r2SCAN and r2SCAN+rVV10 run on Ag1 Ga1 Sn1 Te4 (I-4) finished: highest linear electro-optical (Pockels) coefficient = 10.7 pm/V, (n³r)_max = 367 pm/V, highest n³r normalized by the relative permittivity in the field direction = 28.7 pm/V
r²SCAN run on O8 Sn3 Zn2 (P63mc) finished: highest linear electro-optical (Pockels) coefficient = 1.28 pm/V, (n³r)_max = 8.74 pm/V, highest n³r normalized by the relative permittivity in the field direction = 0.77 pm/V
r²SCAN run on Li3AlGeO5 (Pna21) finished: highest linear electro-optical (Pockels) coefficient = 1.85 pm/V, (n³r)_max = 8.77 pm/V, highest n³r normalized by the relative permittivity in the field direction = 1.28 pm/V
r²SCAN run on orthorhombic ZnSiN2 (Pna21) finished: highest linear electro-optical (Pockels) coefficient = 0.26 pm/V, (n³r)_max = 2.60 pm/V, highest n³r normalized by the relative permittivity in the field direction = 0.28 pm/V